Computed values

| Formula | Space group | Functional | Result |
|---|---|---|---|
| tetragonal Ni₅GaTe₂ | I4/mmm | r²SCAN+rVV10 | mean Bader charge (Ni) -0.08 e; mean Bader charge (Ga) 0.44 e; mean Bader charge (Te) -0.03 e |
| Rb3Hg2Cl5F2 | I4/mmm | r²SCAN+rVV10 | mean Bader charge (Rb) 0.90 e; mean Bader charge (Hg) 1.03 e; mean Bader charge (Cl) -0.64 e; mean Bader charge (F) -0.78 e |
| Y5Ni2Al | I4/mcm | r2SCAN | mean Bader charge (Y) 1.29 e; mean Bader charge (Ni) -1.99 e; mean Bader charge (Al) -2.41 e |
| orthorhombic LaNiIn₂ | Cmcm | r2SCAN | mean Bader charge (La) 1.37 e; mean Bader charge (Ni) -0.78 e; mean Bader charge (In) -0.30 e |
| Rb2CaVF6 | Fm-3m | r²SCAN+U | mean Bader charge (Rb) 0.90 e; mean Bader charge (Ca) 1.66 e; mean Bader charge (V) 1.62 e; mean Bader charge (F) -0.85 e |
| cubic Ru₃Sn₇ | Im3̄m | r2SCAN | mean Bader charge (Ru) -0.83 e; mean Bader charge (Sn) 0.35 e |
| monoclinic Rb₃UTe₄ | P2/c | r²SCAN+rVV10 | mean Bader charge (Rb) 0.78 e; mean Bader charge (U) 1.78 e; mean Bader charge (Te) -1.03 e |
| monoclinic Ba₂Pt₂Au | C2/c | r2SCAN | mean Bader charge (Ba) 1.27 e; mean Bader charge (Pt) -0.92 e; mean Bader charge (Au) -0.68 e |
| Ba2AcNpO6 | P21/c | r²SCAN+U | mean Bader charge (Ba) 1.57 e; mean Bader charge (Ac) 2.24 e; mean Bader charge (Np) 2.66 e; mean Bader charge (O) -1.34 e |
| Sc2Ru3Sn5 | I-43m | r2SCAN | mean Bader charge (Sc) 1.54 e; mean Bader charge (Ru) -1.11 e; mean Bader charge (Sn) 0.05 e |
| CaTiNi2 | P4/mmm | r2SCAN | mean Bader charge (Ca) 1.23 e; mean Bader charge (Ti) 1.34 e; mean Bader charge (Ni) -1.28 e |
| Sc2Zn16Sn | R3m | r2SCAN | mean Bader charge (Sc) 1.52 e; mean Bader charge (Zn) -0.17 e; mean Bader charge (Sn) -0.35 e |
| VAu8 | I4/mmm | r2SCAN | mean Bader charge (V) 1.28 e; mean Bader charge (Au) -0.16 e |
| orthorhombic Sr₂BiF₈ | Immm | r2SCAN | mean Bader charge (Sr) 1.74 e; mean Bader charge (Bi) 2.58 e; mean Bader charge (F) -0.76 e |
| C4H10HgS2 | C2/c | r²SCAN+rVV10 | mean Bader charge (Hg) 0.57 e; mean Bader charge (C) -0.04 e; mean Bader charge (H) 0.02 e; mean Bader charge (S) -0.32 e |
| C7H3N3O4 | Pbcn | r²SCAN+rVV10 | mean Bader charge (C) 0.26 e; mean Bader charge (H) 0.16 e; mean Bader charge (O) -0.47 e; mean Bader charge (N) -0.14 e |
| orthorhombic Cs₂Zn₃O₄ | Ibam | r2SCAN | mean Bader charge (Cs) 0.82 e; mean Bader charge (Zn) 1.20 e; mean Bader charge (O) -1.31 e |
| tetragonal CaNb₂Ga₄ | I4/mmm | r2SCAN | mean Bader charge (Ca) 1.33 e; mean Bader charge (Nb) 0.59 e; mean Bader charge (Ga) -0.62 e |
| Cd(SO2)2(AsF6)2 | Fdd2 | r2SCAN | mean Bader charge (Cd) 1.61 e; mean Bader charge (As) 3.27 e; mean Bader charge (S) 2.56 e; mean Bader charge (O) -1.25 e; mean Bader charge (F) -0.69 e |
| Hf2IrGe | P21/m | r2SCAN | mean Bader charge (Hf) 1.71 e; mean Bader charge (Ir) -2.26 e; mean Bader charge (Ge) -1.15 e |
| rhombohedral Pd₄Cu₂Ag | R3̄m | r2SCAN | mean Bader charge (Pd) -0.15 e; mean Bader charge (Cu) 0.25 e; mean Bader charge (Ag) 0.11 e |
| C12H18Cl4N2 | P-1 | r²SCAN+rVV10 | mean Bader charge (C) 0.14 e; mean Bader charge (H) 0.10 e; mean Bader charge (N) -1.10 e; mean Bader charge (Cl) -0.33 e |
| triclinic C₈H₇N₃O₃S | P1̄ | r²SCAN+rVV10 | mean Bader charge (C) 0.08 e; mean Bader charge (H) 0.09 e; mean Bader charge (O) -1.30 e; mean Bader charge (N) -0.15 e; mean Bader charge (S) 3.03 e |
| monoclinic ZrMn₅P₃ | P2₁/m | r2SCAN | mean Bader charge (Zr) 1.66 e; mean Bader charge (Mn) 0.52 e; mean Bader charge (P) -1.41 e |
| tetragonal K₂MnH₅ | P4/mmm | r2SCAN | mean Bader charge (K) 0.82 e; mean Bader charge (Mn) 1.13 e; mean Bader charge (H) -0.55 e |
| NaTl2GaI4 | P2/m | r²SCAN+rVV10 | mean Bader charge (Na) 0.87 e; mean Bader charge (Tl) 0.58 e; mean Bader charge (Ga) 0.56 e; mean Bader charge (I) -0.65 e |
| HoBi | Fm-3m | r²SCAN+rVV10 | mean Bader charge (Ho) 1.62 e; mean Bader charge (Bi) -1.62 e |
| tetragonal Sr₂Ir₃CuSb₄ | P4̄m2 | r2SCAN | mean Bader charge (Sr) 1.42 e; mean Bader charge (Ir) -1.18 e; mean Bader charge (Cu) -0.03 e; mean Bader charge (Sb) 0.18 e |
| orthorhombic NiVTe₂ | Pmna | r²SCAN+rVV10 | mean Bader charge (Ni) -0.26 e; mean Bader charge (V) 1.09 e; mean Bader charge (Te) -0.42 e |
| monoclinic Pd₅Ge₃ | C2/c | r2SCAN | mean Bader charge (Pd) -0.25 e; mean Bader charge (Ge) 0.42 e |
| rhombohedral Y₃Ni₈Zn | R3m | r2SCAN | mean Bader charge (Y) 1.54 e; mean Bader charge (Ni) -0.58 e; mean Bader charge (Zn) 0.02 e |
| MgHgS2 | P3m1 | r2SCAN | mean Bader charge (Mg) 1.68 e; mean Bader charge (Hg) 0.60 e; mean Bader charge (S) -1.14 e |